Simulation summary

[r²SCAN+rVV10] AgCuAl2Te4 in No. 82, T/K = 300: cubic force at classical thermal amplitudes (% of harmonic) = 21, four-phonon percentage of the total scattering rate of heat-carrying phonons = 21, percentage contribution of tunneling to thermal conductivity = 2
[DFT (r2SCAN)] Y2Ni3Ru in No. 166: calculated bandgap energy = 0.00 eV
[r²SCAN+rVV10] Ca3Br5Cl in No. 65: number of 4p electrons per bromine atom in filled states = 5.8, centroid of the occupied Br 4p PDOS (E_VBM = 0) = -1.33 eV, number of 3p electrons per chlorine atom in filled states = 5.8, centroid of the occupied Cl 3p PDOS (E_VBM = 0) = -2.07 eV
[DFT (r2SCAN)] SrDy2CuO5 in No. 62: effective hole mass parallel to a = 8.3 m_e, hole effective mass along [010] = 14 m_e, hole effective mass along [001] = 49 m_e
[DFT (r2SCAN)] Sr10O(PO4)6 in No. 143: number of 3p electrons per phosphorus atom in filled states = 1.0, centroid of the occupied P 3p PDOS (E_VBM = 0) = -6.10 eV, number of 2p electrons per oxygen atom in filled states = 5.1, centroid of the occupied O 2p PDOS (E_VBM = 0) = -3.68 eV
[DFT (r2SCAN)] (201)-oriented ThCu2As2 surface in No. 62: surface energy = 1.13 J m⁻²
[r²SCAN+rVV10] BiGaTe in No. 6, T/K = 300: median heat-carrier speed in the most thermally conductive direction = 1.1 km/s, median relaxation time of heat-carrying phonons along the highest-κ direction = 26 ps
[DFT (r2SCAN)] Wadsley–Roth Nb9O21(PO4) in No. 82, (120) surface, O-terminated, with O, O, O and O beneath, from the bulk band edges: surface IP = 8.54 eV
[DFT (r2SCAN)] (110)-oriented ScPd2Zn2 surface in No. 12, terminated by half a layer of Sc, with Zn beneath: workfunction = 3.15 eV
[r²SCAN+U] LaCr(PO4)2 in No. 147, T/K = 300: median free path of the heat carriers = 2.5 nm, median group velocity v_g of the heat carriers = 2.8 km/s, median relaxation time of heat-carrying phonons = 0.92 ps
[DFT-LDA] C7H6N4S3 in P-1 (remark: doubtful: it includes the strain energy of another functional's geometry): heat of formation = 0.02 eV/atom
[r²SCAN+rVV10] Zn29.3Sn13.8O56.9 glass (remark: a learned potential made the glass): mass density = 6.183 g/cm3, Young's modulus = 116.613 GPa, mean cationic coordination number ⟨CN⟩ = 4.866, mean bond distance = 2.029 Å, formation energy = -1.654 eV/atom
[hybrid DFT (HSE06)] RbHoTe4 in No. 125: phonon thermal conductivity in the direction of highest conductivity at 300 K from HSE06 Boltzmann transport calculations = 1.50 W m⁻¹ K⁻¹, increase in lattice thermal conductivity on isotopic purification at 300 K (HSE06) = 0.64 %
[DFT (r2SCAN)] La5Pb3Sb in No. 193: ⟨V_Bader⟩(La) = 26.8 Å^3, ⟨V_Bader⟩(Pb) = 46.4 Å^3, ⟨V_Bader⟩(Sb) = 35.6 Å^3
[DFT (r2SCAN)] CaSc2Zn6 in No. 191: ⟨V_Bader⟩(Ca) = 13.2 Å^3, ⟨V_Bader⟩(Sc) = 12.4 Å^3, ⟨V_Bader⟩(Zn) = 20.9 Å^3
[hybrid DFT (HSE06)] La3CuSnSe7 in P63, Zr on La's site: trap level E_t − E_v (+/0) = 1.67 eV, trap depth E_c − E_t (+/0) = 0.51 eV, trap level E_t − E_v (0/-) = 1.92 eV, trap depth E_c − E_t (0/-) = 0.26 eV
[hybrid DFT (HSE06)] beta-NaFeO2-type MgSnN2, Sn self-interstitial (Sn_i): trap level E_t − E_v (+/0) = 2.24 eV, trap depth E_c − E_t (+/0) = 0.03 eV
[PET-OMat-S (machine-learned potential)] Y2Pt5Si2 in No. 123: volume = 17.4 Å³ per atom
[DFT-LDA] Ti2Cu4Ni2B in No. 139: DOS within ~0.2 eV of E_F = 1.186 states/eV per atom
[r²SCAN+rVV10] C7H6BNO2 in No. 43: distance between the nearest hydrogen and oxygen atoms = 1.00 Å, distance between the nearest carbon and hydrogen atoms = 1.08 Å, distance between the nearest carbon and nitrogen atoms = 1.29 Å, distance between the nearest boron and oxygen atoms = 1.34 Å, shortest C–C bond length = 1.38 Å, distance between the nearest oxygen and nitrogen atoms = 1.40 Å
[DFT (r2SCAN)] YMn2P2 in No. 139: electronic density of states at the Fermi level N(E_F) = 0.54 per eV per atom
[r²SCAN+U+rVV10] KMnSbI6 in No. 149: energy offset ΔE to the next same-spin valence band = 0.00 eV
[DFT (r2SCAN)] BaAu2Ga5 in C2/m: ρλ product along the least favorable axis = 21.7 ×10⁻¹⁶ Ω m²
[r²SCAN+rVV10] Si–Y–O–N glass (23.5 at.% Si, 15.1 at.% Y, 44.8 at.% O and 16.6 at.% N) (remark: a learned potential made the glass): harmonic c_V at 100 K = 0.204 J/g·K, harmonic c_V at 150 K = 0.320 J/g·K, harmonic c_V at 200 K = 0.414 J/g·K, harmonic c_V at 250 K = 0.491 J/g·K, harmonic c_V at 300 K = 0.552 J/g·K, harmonic c_V at 400 K = 0.642 J/g·K